Computed values

With r²SCAN, we obtain for K2VMnH6 (No. 225) a calculated energy band gap of 1.3 eV. With HSE06, we obtain for Pb2Tb2O7 (No. 227) (remark: 4f levels left out) a calculated energy band gap of 2.3 eV. With r²SCAN, we obtain for SrMgCuSn2 (No. 119) a shear modulus μ of 28.7 GPa, a Young's modulus of 72.6 GPa, a Poisson ratio (ν) of 0.26, a calculated density of 5.49 g/cm^3, a K of 50.9 GPa and a universal anisotropy index (5G_V/GR + KV/KR − 6) of 0.05. Calculations on tetragonal scheelite bismuth vanadium tetraoxide (+2% biaxial strain in the (001) plane) with r²SCAN yield a unit cell dimension a of 5.224 angstrom, a c of 11.38 angstrom, a calculated density of 6.930 g/cm^3, a mean nearest-neighbour distance of 1.850 angstrom, a minimum distance from O to its nearest neighbors of 1.729 angstrom and a longest center-to-vertex distance in the O coordination polyhedron of 1.729 angstrom. Measurements on unstrained BiVO4 (pucherite, Pbcn) find a density of 6.69 g/cm³. Measurements on unstrained BiVO4 (tetragonal scheelite type, I41/a) find a = 5.147, c = 11.722 Å. With v2-sregTM, we obtain for Ag3Sn (No. 44) a D(E) averaged from about 0.4 eV below to about 0.4 eV above EF of 0.286 states/eV per atom. With r²SCAN+rVV10, we obtain for Pa2TeCl8 (No. 12) a density of states effective mass for electrons of 21 m₀, an effective density of states for electrons at T = 300 K of 2.5e+21 cm⁻³, a gap to the next-higher conduction band of 0.00 eV, a hole effective mass of 30 m₀, a mh* (DOS) of 12 m₀ and a hole effective density of states (Nv) at 300 K of 1e+21 cm⁻³. Calculations on sarcopside-type Co3(PO4)2 (P21/c) with r²SCAN+U yield a Co 3d PDOS per atom integrated over occupied states of 7.2, a Co 3d-band center vs. VBM (occupied states) of -2.55 eV, a P 3p PDOS per atom integrated over occupied states of 1.0, a P 3p-band center vs. VBM (occupied states) of -6.08 eV, an O 2p PDOS per atom integrated over occupied states of 5.1 and an O 2p-band center vs. VBM (occupied states) of -3.91 eV. Calculations on La34.4Ti4.7O60.9 glass with r²SCAN+rVV10 (remark: a learned potential made the glass) yield a harmonic phonon specific heat at 100 K of 0.182 kJ/(kg K), a harmonic phonon specific heat at 150 K of 0.253 kJ/(kg K), a harmonic phonon specific heat at 200 K of 0.301 kJ/(kg K), a harmonic phonon specific heat at 250 K of 0.331 kJ/(kg K), a harmonic phonon specific heat at 300 K of 0.352 kJ/(kg K) and a harmonic phonon specific heat at 400 K of 0.377 kJ/(kg K). Calculations on TaW4Mo5 (No. 123) with r²SCAN yield a partial DOS of Ta 5d states at EF per eV and Ta atom of 0.30, a partial DOS of W 5d states at EF per eV and W atom of 0.27 and a partial DOS of Mo 4d states at EF per eV and Mo atom of 0.56. With r²SCAN, we obtain for Ni2Be4Si (No. 186) an imaginary part of the interband dielectric function at 0.5 eV of 13, an imaginary part of the interband dielectric function at 0.75 eV of 25, an imaginary part of the interband dielectric function at 1 eV of 35, an imaginary part of the interband dielectric function at 1.25 eV of 33, an imaginary part of the interband dielectric function at 1.5 eV of 30 and an imaginary part of the interband dielectric function at 2 eV of 28. With rVV10, we obtain for Hg3GeO4 (No. 1) a unit cell dimension a of 5.243 angstrom, a c of 5.790 angstrom, a calculated density of 8.430 g/cm^3 and a mean nearest-neighbour distance of 1.927 angstrom. Calculations on Y2Rh3GaSi4 (No. 115) with r²SCAN (remark: metallic, and in good metals electrons carry most of the heat) yield a B/G ratio of 3.42, a P-wave velocity VP of 5.58 km/s, a transverse wave speed cT of 2.56 km/s, a mean acoustic wave velocity of 2.89 km/s, a Debye temperature of 336 K and a lower limit of lattice thermal conductivity of 0.91 W/(m K). Calculations on CoNiSi4 (P4/mmm) with r²SCAN yield a phonon energy at which the cumulative resistivity at 77 K reaches 50% of its total of 18 meV. With r²SCAN, we obtain for KIn(SO4)2 (No. 12) a volume per atom of 15 A^3/atom. Calculations on Ga2AlAs2Sb (P3m1) with PET-OMAD-S (machine-learned potential) yield a volume per atom of 25 A^3/atom. With r²SCAN+rVV10, we obtain for RaSeCl (Immm) an energy above hull (E_hull) of 39 meV per atom, an atomization energy per atom of 4.12 eV per atom, a calculated density of 5.22 g/cm^3 and a SOC-corrected formation energy of -2.224 eV per atom. Calculations on Ba3Sn (P63/m) with r²SCAN yield an electron population outside the atomic regions per formula unit of 0.22. With r²SCAN+U+rVV10, we obtain for NaTl2CrBr6 (No. 14) an energy above hull (E_hull) of 20 meV per atom, a calculated density of 5.50 g/cm^3 and a SOC-corrected formation energy of -1.090 eV per atom. Calculations on Lu2RhIr (No. 225) with r²SCAN yield a color coordinate L* of 81, a CIELAB red-green coordinate a* of -2, a CIELAB b* of 34 and a CIE 1976 a,b chroma of 34. Calculations on Rb2ZnSnTe4 (No. 121) with r²SCAN+rVV10 yield an in-plane (ab) electron effective mass of 0.35 m₀ and a me*[001] of 0.38 m₀. With r²SCAN+rVV10 with HSE06 band edges, we obtain for Cd vacancy in CdZnSe2 (P-4m2) (remark: further charges may be stable) a no-phonon line energy for electron trapping by the defect in charge state -1 of 0.97 eV, a Franck–Condon shift for electron capture at charge -1 of 0.43 eV, an average phonon energy for electron capture in charge state -1 of 16 meV, a lower limit on the Huang–Rhys factor for electron capture by a center of charge -1 of 27.5, a classical barrier for electron capture by multiphonon emission at a center of charge -1 of 0.17 eV and a peak emission energy Eem for electron capture at charge -1 (if radiative) of 0.54 eV. With r²SCAN with HSE06 band edges, we obtain for a potassium monovacancy in KNaNdTaO5 (No. 129) (remark: further charges may be stable) an unpaired-electron count n_unp at a net charge of 0 of 1 and an unpaired-electron count n_unp at a net charge of -1 of 0.00. Calculations on Pt3AlO8 (No. 166) with r²SCAN+rVV10 yield an exfoliation energy normalised by in-plane area of 25.4 meV/Å², an exfoliation energy per atom of 68 meV per atom, an exfoliation energy for a more favorable stacking order of 26.8 meV/Å² and a density of states D(EF) of the free-standing layer of 0.21 per eV per atom. With r²SCAN with HSE06 band edges, we obtain for fluorine on the oxygen site in BaAu2O4 (No. 88) (in equilibrium with the phases into which the crystal would decompose) (remark: further charges may be stable) an E_form at the VBM (q = +1) of 0.67 eV, an E_form at the VBM (q = 0) of 2.43 eV and an E_form at the VBM (q = -1) of 4.94 eV.